First-principles data

Sr2GaWO6 (P21/c), (100) surface, ending in half a plane of Ga over O, from the bulk band edges | r2SCAN+U | valence band maximum below the vacuum level: 3.9 eV
tetragonal ordered Zr<sub>0.75</sub>Ti<sub>0.25</sub>O<sub>2</sub> (I-42m) | DFT-r2SCAN | valence-band hole effective mass within the ab plane: 2.4 mₑ | m<sub>h</sub>* along c: 2.0 mₑ
tetragonal Ca<sub>4</sub>Bi<sub>2</sub>S (I4/mmm) | r2SCAN+rVV10 | density-of-states mass of conduction electrons: 0.44 mₑ | effective density of states in the conduction band at room temperature: 7.4e+18 per cm³ | splitting between the lowest and second-lowest conduction bands: 0.03 eV | effective hole mass: 0.34 mₑ | hole DOS effective mass: 0.43 mₑ | effective density of states in the valence band at room temperature: 7e+18 per cm³
tetragonal AgBS<sub>2</sub> (I-42d), conduction-band electrons | r2SCAN+SOC | peak thermoelectric power factor per relaxation time at room temperature: 3.0 ×10¹⁰ W/(m K² s) | peak thermoelectric power factor per relaxation time at 600 K: 14 ×10¹⁰ W/(m K² s) | peak thermoelectric power factor per relaxation time at 900 K: 31 ×10¹⁰ W/(m K² s)
orthorhombic LaScO3 (Pnma), Sc on La's site, in the growth that favours it most | r2SCAN with HSE06 band edges | formation energy in the -1 charge state with the Fermi level at the valence band maximum: 6.61 eV
triclinic Ba<sub>3</sub>Pt<sub>4</sub>Bi<sub>4</sub> (P-1) | r2SCAN+rVV10 | average Ba Bader charge: 1.32 e | average Pt Bader charge: -0.98 e | average Bi Bader charge: -0.02 e
rhombohedral BaMg<sub>2</sub>Zn<sub>2</sub>Ge<sub>2</sub> (R-3m) | DFT-r2SCAN | ħω_p (intraband, unscreened): 3.62 eV | smallest principal value of unscreened ħω_p: 2.68 eV | lowest-energy plasmon: 11.55 eV | onset of interband transitions: 0.43 eV | solar absorptivity of the opaque material: 48 % | fraction of daylight transmitted by a 10-nm-thick film: 20 %
tetragonal Al3AgAs2Te2 (P-4m2), Tb replacing Ag, optimal growth conditions for forming the defect | r2SCAN+rVV10 with HSE06 band edges (remark: further charges may be stable) | defect formation enthalpy with the Fermi energy at midgap: 2.44 eV
Sc4VRu5 (P4/mmm) | DFT-r2SCAN | elastic modulus c<sub>11</sub>: 320 GPa | elastic modulus c<sub>12</sub>: 100 GPa | elastic modulus c<sub>13</sub>: 103 GPa | elastic modulus c<sub>33</sub>: 288 GPa | elastic modulus c<sub>44</sub>: 58.7 GPa | elastic modulus c<sub>66</sub>: 56.8 GPa
monoclinic LaHS<sub>2</sub> (P2<sub>1</sub>/m), -1% uniaxial deformation along [100] | PET-MAD-S 1.6 (machine-learned potential) | E(ε) − E(0): 0.368 meV per atom | axial stress under uniaxial loading (tensile positive): -0.559 GPa
monoclinic TlCmW<sub>2</sub>O<sub>8</sub> (C2/c) | DFT-r2SCAN | average atomic basin volume of thallium from Bader analysis: 26.1 Å^3 | ⟨V<sub>Bader</sub>⟩(Cm): 16.6 Å^3 | average atomic basin volume of tungsten from Bader analysis: 9.2 Å^3 | average atomic basin volume of oxygen from Bader analysis: 13.2 Å^3
monoclinic La<sub>2</sub>MgZrO<sub>6</sub> (P2<sub>1</sub>/c), at T = 600 K | DFT-r2SCAN | median mean free path of heat carriers: 23 nm | median group velocity v<sub>g</sub> of the heat carriers: 3.1 km/s | median lifetime of heat-carrying phonons: 6.2 ps
cubic ScMgNiIr (F-43m) | DFT-r2SCAN | on-site magnetic moment m_Sc: -0.07 μ_B | on-site magnetic moment m_Ni: 0.38 μ_B | on-site magnetic moment m_Ir: 0.08 μ_B
Sr2TiTaO6 (P4/mmm) | r2SCAN+U | maximum integrated spin magnetization within an atomic sphere: 0.45 μ_B
CsK2AuO2 (Pnma) | DFT-r2SCAN | one-dimensional rms displacement of Cs atoms at 0 K: 0.049 Å | one-dimensional rms displacement of K atoms at 0 K: 0.062 Å | one-dimensional rms displacement of Au atoms at 0 K: 0.038 Å | one-dimensional rms displacement of O atoms at 0 K: 0.071 Å
trigonal Rb<sub>3</sub>Ca<sub>2</sub>SnCl<sub>9</sub> (P-3m1) | r2SCAN+rVV10 | ΔH<sub>f</sub>: -2.3 eV/atom